zinc-blende GaAs (space group F-43m), +3% uniaxial strain along [001], other dimensions held; GLLB-SC; electron effective mass: 0.03 m₀; vs lab value: unstrained GaAs (cubic, F-43m): electron mass 0.067 m_e (300 K)
tetragonal BaO<sub>2</sub>; PBEsol; electron effective mass: 0.56 m₀
Ga<sub>3</sub>Te<sub>4</sub>Cl (space group P2<sub>1</sub>/m, No. 11); r²SCAN+rVV10; electron effective mass: 0.18 m₀
CaZn<sub>2</sub>P<sub>2</sub> (space group P-3m1, No. 164); PBEsol; electron effective mass: 0.32 m₀
SnGe<sub>2</sub>S<sub>6</sub> (space group C2, No. 5); r2SCAN; electron effective mass: 0.47 m₀
LiSbTe2 (space group R-3m); PBE+D3; electron effective mass: 0.15 m₀
rock-salt BaSe, under an applied pressure of 1.5 GPa; LDA; electron effective mass: 0.37 m₀
zinc-blende BAs, ε<sub>biax</sub> = -1.5% in the (001) plane; PBEsol; electron effective mass: 0.29 m₀
MgSn(BO<sub>3</sub>)<sub>2</sub> (space group R-3, No. 148); r2SCAN; electron effective mass: 0.72 m₀
stishovite (SiO2) (space group P42/mnm), at 4 GPa; TASK; electron effective mass: 0.47 m₀; vs lab value: SiO2 (amorphous): electron mass 0.5 m_e (film, tunnelling effective mass, thermally grown thin oxide, Fowler-Nordheim tunnelling)
KYSe<sub>2</sub> (space group R-3m, No. 166); WC; electron effective mass: 0.51 m₀
α-AlF<sub>3</sub> (space group R-3c, No. 167), at the lattice parameters of GaF<sub>3</sub>; PBE; electron effective mass: 0.54 m₀